Formula; Space group; Method; Result
Co₄Pt₃; I4/mmm; EAM (force field); unit cell volume (14 atoms) 176.5 Å³
CrIrNi; P21/m; MACE-MPA-0 (machine-learned potential); "unit-cell volume 73.82 Å³; number of atoms in the cell 6"
NaCaScO₃; C2/m; DFT-r2SCAN; "cell volume V 295.2 Å³; number of formula units Z 4"
CsRbK₂Ca₄Sb₄; I4mm; DFT-r2SCAN; "unit cell volume 985.2 Å³; number of formula units Z 2"
HfMoTi₂N₄; Pmm2; DFT-HSE06; "cell volume V 79.97 Å³; number of atoms in the cell 8"
CaNiPdSi₂; I4̄m2; PET-OMat-S (machine-learned potential); "unit cell volume 165.6 Å³; number of formula units Z 2"
Ca5Ag4Al; P4/mmm; r2SCAN+SOC; unit cell volume (10 atoms) 251.4 Å³
ZnSe₂ (zinc diselenide); P6₃/mmc; PBE+D3(BJ); "unit cell volume 120.8 Å³; number of formula units Z 2; volume per atom 20.13 Å³"